Simulation summary

formula  symmetry  functional  result
MoTi4N6  C2/m  r2SCAN  unit cell volume 220.9 Å³; number of atoms in the cell 22; volume per atom 10.04 Å³
CuPtMg4  I422  r2SCAN  unit cell volume (Z = 2) 217.8 Å³; volume per atom 18.15 Å³
CrAlZnS4  Imma  r2SCAN  unit cell volume 500.9 Å³; number of formula units Z 4
CeRuC2  Amm2  r²SCANh  unit cell volume 115.6 Å³; number of formula units Z 2; volume per atom 14.45 Å³
WNi4  I4/m  PBEsol  unit cell volume 112.7 Å³; number of formula units Z 2
AlAsO4  Cmmm  r²SCAN+rVV10  unit cell volume 106.7 Å³; number of atoms in the cell 12
AgTi2Zr  P4/mmm  vdW-DF-C09  unit cell volume (Z = 1) 72.06 Å³; volume per atom 18.01 Å³
Hg3B2O6  R-3c  r²SCAN+rVV10  unit cell volume (hexagonal axes) 874.5 Å³; number of atoms in the cell 66